Within PBEsol+DMFT, orthorhombic RhAu4 [Immm, no. 71] is found to have an electronic heat capacity coefficient γ of 12.160 mJ/(mol K²). Within PBEsol+DMFT, Ti3HfCN3 [I4mm] is found to have an electronic heat capacity coefficient γ of 7.760 mJ/(mol K²). tetragonal Rh3IrAl4 [P4/mmm, no. 123] was studied in PBEsol+DMFT, where its electronic heat capacity coefficient γ equals 4.864 mJ/(mol K²). Within PBEsol+DMFT, tetragonal Zr4Ta3TiGe4 [I-42m, no. 121] is found to have an electronic heat capacity coefficient γ of 19.55 mJ/(mol K²). rhombohedral Pd2Se3 [R-3c, no. 167] was studied in PBEsol+DMFT, where its electronic heat capacity coefficient γ equals 6.035 mJ/(mol K²). orthorhombic TaMoAs2 [Imm2, no. 44] ((100)-plane biaxial strain: +1%) was studied in PBEsol+DMFT, where its electronic heat capacity coefficient γ equals 3.624 mJ/(mol K²). cubic TaFe2In [Fm-3m, no. 225] was studied in PBEsol+DMFT, where its electronic heat capacity coefficient γ equals 2.728 mJ/(mol K²). Within PBEsol+DMFT, hexagonal Cr3GaC2 [P6_3/mmc, no. 194] is found to have an electronic heat capacity coefficient γ of 22.230 mJ/(mol K²).